GGA-PBEsol predicts that GaSiO3 (P-31m) has a magnetic moment per formula unit of 0.00 μB. GGA-PBE predicts that Li2YSi2 (P4/mmm) has a magnetic moment per formula unit of 0.00 μB. r2SCAN+U predicts that Ca2MgMoO6 (P21/c) has a magnetic moment per formula unit of 0.00 μB. r²SCAN gives RaTe2O5 (P212121) a magnetic moment per formula unit of 0.00 μB.